First-principles data

With r2SCAN, we obtain for CrNi2Rh (space group P4/mmm) a NN Cr–Rh separation of 2.55 Å and a nearest-neighbour Ni–Ni distance of 2.55 Å. With r2SCAN, we obtain for Zn4KSb3O12 (space group R3) (remark: signs depend on the cell's orientation) a SHG coefficient d33 of 1.67 pm/V, a SHG coefficient d11 of 0.91 pm/V, a SHG coefficient d31 of -0.88 pm/V and a SHG coefficient d22 of -0.32 pm/V. Calculations on Rh3FeZn2O8 (space group R-3m) (at 300 K) with r²SCAN+U yield a frequency at 50% cumulative lattice thermal conductivity of 66 cm^-1 and a frequency at 90% cumulative lattice thermal conductivity of 183 cm^-1. Calculations on C7H10BrNO4S (space group P-1) with r²SCAN+rVV10 yield a me* of 4.00 m0. With r²SCAN+rVV10 with HSE06 band edges, we obtain for a Se vacancy in SnSiSe3 (space group P2_1/c) (site 4e at 0.51 0.72 0.81, in the growth that favours it most) a formation energy in the +2 charge state with the Fermi level at the valence band maximum of 0.03 eV. With HSE06, we obtain for NbCu2 (space group Fd-3m) (remark: doubtful: it includes the strain energy of another functional's geometry) a formation energy of 0.16 eV/atom. Calculations on a C substitutional on O in Li2Mg2S3O12 (space group Pbcn) (site 8d at 0.18 0.17 0.74, in the growth that favours it most) with r²SCAN with HSE06 band edges (remark: further charges may be stable) yield a formation energy in the +1 charge state with the Fermi level at the valence band maximum of 1.62 eV, a formation energy in the 0 charge state with the Fermi level at the valence band maximum of 5.18 eV, a formation energy in the -1 charge state with the Fermi level at the valence band maximum of 9.76 eV and a formation energy in the -2 charge state with the Fermi level at the valence band maximum of 15.82 eV. With r2SCAN, we obtain for a (112)-oriented surface of Ga3CuHf3 (space group Cmcm) a work function of 4.16 eV. Calculations on GeVO4 (space group I41md) with r²SCAN+U and HSE06 yield a high-frequency relative permittivity of 5.57, an ionic contribution to the dielectric constant of 30.9, an index of refraction of 2.36, a birefringence magnitude of 0.042, a reflectance in the transparent region below the gap of 0.164 and an electronic contribution to the polarizability of 8.27 Å³ per formula unit. Calculations on PtTe (space group R-3m) with r²SCAN+rVV10 yield an exfoliation energy of 41.3 meV Å⁻². Calculations on Ti7MnSr6Ba2O22 (space group Cmm2) with r²SCAN+U yield an electric field gradient (EFG) Vzz at barium nuclei of 8.14 ×10²¹ V/m², a (Vxx − Vyy)/Vzz at the Ba site of 0.00, a modulus of the barium nuclear quadrupole coupling e²Qq/h of 46.4 MHz, a Ba NQR frequency ν_NQR (highest line) of 23.2 MHz, an electric field gradient (EFG) Vzz at manganese nuclei of 14.9 ×10²¹ V/m² and a (Vxx − Vyy)/Vzz at the Mn site of 0.05. Calculations on NbInSr2O6 (space group P2_1/c) with HSE06 yield a high-frequency relative permittivity of 4.11, an index of refraction of 2.03, a birefringence magnitude of 0.008, a reflectance in the transparent region below the gap of 0.115 and an electronic contribution to the polarizability of 16.3 Å³ per formula unit. With r²SCAN+rVV10, we obtain for body-centered cubic W(110) covered by NbP(103) a separation work of 4.49 J/m2, a shortest interatomic distance across the interface of 2.37 Å and a Φ(NbP) − Φ(W) of 0.02 eV. Calculations on Ir2VTiY (space group I-4m2) with PBEsol yield a minimum optical phonon frequency ω_min at the Γ point (imaginary modes negative) of 113.2 cm^-1. With r2SCAN, we obtain for Ag2SO2 (space group P213) a volume of 15.3 Å^3/atom. Calculations on BaPd2AsP (space group I4/mmm) with r2SCAN yield an electric field gradient (EFG) Vzz at barium nuclei of -2.99 ×10²¹ V/m², a (Vxx − Vyy)/Vzz at the Ba site of 0.00, a modulus of the barium nuclear quadrupole coupling e²Qq/h of 17.0 MHz, a Ba NQR frequency ν_NQR (highest line) of 8.52 MHz, an electric field gradient (EFG) Vzz at arsenic nuclei of 12.6 ×10²¹ V/m² and a (Vxx − Vyy)/Vzz at the As site of 0.00. Calculations on Ba3SrRe2N6 (space group P-3m1) with r2SCAN yield a volume of 21.7 Å^3/atom. Calculations on Nb4SiC2As (space group P-6m2) with r2SCAN yield a CIE 1976 lightness of 77, an a* coordinate in CIELAB color space of 2, a CIELAB b* of 3 and a CIE 1976 a,b chroma of 4. Calculations on Hf2ScB6 (space group P6/mmm) with r2SCAN yield a formation energy of -1.03 eV/atom. With r2SCAN, we obtain for WNbTa2 (space group P4/mmm) a NN Ta–W separation of 2.80 Å and a NN Ta–Nb separation of 2.86 Å. With r²SCAN+rVV10, we obtain for C14H12S6 (space group C2/c) a bulk modulus K of 13 GPa. With r2SCAN, we obtain for Sn3Au2Ca (space group C2/m) an unscreened Drude plasma frequency ħω_p of 4.46 eV, a lowest bare plasma energy over all polarisations of 3.67 eV, a lowest plasmon energy of 12.18 eV, a plasmonic quality factor −ε1/ε2 at 633 nm of 0.24, an αs (opaque sample) of 34 % and a luminous transmittance T_lum for a 10 nm thin film of 19 %. With PBEsol, we obtain for AlCoFe2 (space group Immm) a λep (minority spin) of 0.26 and a spin-resolved λtr for the minority channel of 0.28. With r²SCAN+U, we obtain for WP4O12 (space group C2/c) a formation energy of -2.28 eV/atom. Calculations on electrons in Ag2In2Te3S (space group C2) with r²SCAN+SOC (remark: The undoped crystal's own electrons and holes change the coefficient by 10 μV/K or more up to 10¹⁸ per cm³ at 900 K, and the second set's often at heavier doping and lower temperature too. Those values hang on the gap, and on giving electrons and holes the same relaxation time. r2SCAN usually makes a gap too narrow. HSE06 gives these bands a gap of 0.94 eV) yield a (S²σ/τ)_max at T = 900 K subject to abs(S) ≥ 100 μV/K of 5.5 ×10¹⁰ W/(m K² s). With r²SCAN+rVV10, we obtain for PtS2 on PtTe2 an adhesion energy of 14.7 meV Å⁻², a van der Waals gap of 3.56 Å and an interface dipole barrier of 0.193 eV. Calculations on TlPt5As (space group P4/mmm) with HSE06+SOC yield a S_undoped(300 K) of -2 μV/K, a S_undoped(600 K) of -3 μV/K and a S_undoped(900 K) of -5 μV/K. Calculations on CrBiKCl6 (space group C2/c) with r²SCAN+U+rVV10 yield a volume magnetization μ0M of 0.18 T. With r²SCAN+SOC, we obtain for RuCo4Hf5 (space group P4/mmm) a mL(Ru) with spins along the c direction of -0.002 μB and a Ru orbital magnetic moment (spin quantization axis along a) of 0.006 μB. Calculations on MoN2 (space group P-6m2) (at 10 GPa) with r2SCAN yield a minimum optical phonon frequency ω_min at the Γ point (imaginary modes negative) of 593.6 cm^-1, a mean κ_lat (T = 300 K) of 185.8 W/mK, a lattice contribution to the thermal conductivity normal to the c axis at 300 K of 171.6 W/mK, a c-axis component of the lattice thermal conductivity tensor at 300 K of 214.2 W/mK and an isotopically pure lattice thermal conductivity κ_pure at 300 K, averaged over x, y and z of 265.9 W/mK. Calculations on Ba2PtSi (space group R3m) with PBEsol (remark: doubtful: two programs disagree under PBEsol) yield a (ρλ)_avg over directions of 37.03 10⁻¹⁶ Ω m² and a basal-plane ρλ of 30.54 10⁻¹⁶ Ω m². Calculations on the (103) surface of AcPd2Al5 (space group Immm) with r2SCAN yield a surface formation energy of 1.20 J/m2.